First-principles data

At the HSE06 hybrid DFT level, tetragonal BaScTe₂F [P4/mmm, no. 123] shows a theoretical direct band gap of 0.88 eV, a theoretical E_g (with SOC) of 0.86 eV and a theoretical SOC-corrected minimum direct gap of 0.86 eV.
According to HSE06 hybrid DFT, orthorhombic Rb₂PtS₂ [Immm, no. 71] has a theoretical direct band gap of 3.05 eV, a theoretical E_g (with SOC) of 2.43 eV and a theoretical SOC-corrected minimum direct gap of 3.03 eV.